DFT results

We ran r2SCAN+U on diiron trioxide (space group Cmce, #64) and found that its magnetisation is 0.00 T and its lead of parallel spins over the best other order is -274 meV per magnetic atom. Measurements on Fe2O3 (maghemite (γ)) find a saturation magnetisation of 0.54 T (298 K).